Y3S4 (I-43d)
functional: r²SCAN
magnetic moment: 0.00 μB per formula unit

pyrochroite H2MnO2 (P-3m1)
functional: PBE+D2
remark: not the ground state
magnetic moment: 5.0 μB/formula unit

Ca3Mn2TiO8 (P1)
functional: PBE+U
remark: another spin order may be lower
net moment per formula unit: 4.00 μB

WVSb2 (P-6m2)
functional: GGA-PBEsol
magnetic moment: 0.00 μB per formula unit

Li2Zr3Ta2C4N2 (R-3m)
functional: r²SCAN
magnetic moment: 0.00 μB/formula unit

Mg2Hg3Se5 (I-4m2)
functional: r2SCAN+rVV10
magnetic moment: 0.00 μB/formula unit

CeMgW2B8 (Amm2)
functional: r²SCAN
total spin moment: 0.00 μB per formula unit

TiVSnC (P63mc)
functional: r2SCAN+rVV10
remark: the magnetic order is undecided
total spin moment: 0.00 μB per formula unit

Co5NiO8 (F-43m)
functional: r²SCAN
remark: another spin order may be lower
magnetic moment: 20.99 μB/formula unit

Ti9Ge4Si3 (I-42m)
functional: GGA-PBEsol
net moment per formula unit: 0.00 μB

YNiRh2Si2 (Imma)
functional: r2SCAN+rVV10
magnetic moment: 0.00 μB/formula unit

Mn2FeO2(AsO4) (P-1)
functional: r2SCAN+U
total spin moment: 5.0 μB/formula unit

NiV4S8 (C2/m)
functional: r²SCAN
total spin moment per formula unit: 0.00 μB

Lu2HgF8 (Cm)
functional: HSE
total spin moment: 0.00 μB/formula unit

Co2PdCuO (P4/mmm)
functional: r2SCAN-L
remark: another spin order may be lower
net magnetic moment per formula unit: 2.79 μB

sulvanite Cu3NbSe4 (P-43m)
functional: GGA-PBE
magnetic moment: 0.00 μB per formula unit